AMSET (r2SCAN's bands fitted to HSE06's, with spin-orbit coupling) run on rhombohedral Ca2PoI2 in R-3m, temperature: 300, bands: hse06, carriers: holes, doping: 19 finished: Fröhlich scattering rate for holes in the pristine material at 300 K = 100.5 per ps, AMSET thermopower at 300 K for 10¹⁹ cm⁻³ hole doping = 273 uV/K